DFT results

Crystal & Symmetry & System & Theory & Remark & Result & lab value \\
\hline
rhombohedral LaPdAg$_2$In$_4$ & R$\bar{3}$m & neutral indium vacancy (4-fold site), 32-atom cell & r²SCAN+D3(BJ)-ATM & - & density of states N(E) averaged over approximately E$_F$ ± 0.4 eV 0.422 states/eV per atom & - \\
orthorhombic Co$_2$O & Pnnm & - & MS0 & doubtful: the cell isn't fully relaxed & density of states N(E) averaged over approximately E$_F$ ± 0.4 eV 0.647 states/eV per atom; spin polarization near E$_F$ -80.47 %; maximum site-projected spin moment 2.112 μ_B & - \\
Nb5Se4 & I4/m & Ag substituting for Nb (7-fold site), 1 in 15 & DFT (PBEsol) & - & density of states N(E) averaged over approximately E$_F$ ± 0.4 eV 0.480 states/eV per atom & - \\
tetragonal TiMnAl$_2$ & P4/mmm & - & LDA (VWN) & - & density of states N(E) averaged over approximately E$_F$ ± 0.4 eV 0.783 states/eV per atom; spin polarization near E$_F$ -19.64 %; maximum site-projected spin moment 2.155 μ_B & - \\
trigonal NbGe$_2$ (niobium digermanide) & P3$_2$12 & silver substituting for germanium, 1 in 18 & DFT (r2SCAN) & - & density of states N(E) averaged over approximately E$_F$ ± 0.4 eV 0.324 states/eV per atom & - \\
sudovikovite (platinum diselenide) & - & boron substituting for platinum, 1 in 9 & rVV10 & - & density of states N(E) averaged over approximately E$_F$ ± 0.4 eV 0.261 states/eV per atom & - \\
Ir2Ga5 & C2/c & - & r²SCAN+SOC & - & density of states N(E) averaged over approximately E$_F$ ± 0.4 eV 0.173 states/eV per atom & - \\
tetragonal CrPt$_3$ & I4/mmm & spins ferromagnetic & DFT (r2SCAN) & - & density of states N(E) averaged over approximately E$_F$ ± 0.4 eV 1.089 states/eV per atom; spin polarization near E$_F$ 44.80 %; maximum site-projected spin moment 3.065 μ_B & CrPt3 (Pm-3m): ordered moment 2.22 μB (for Cr, 300 K, ordered alloy) \\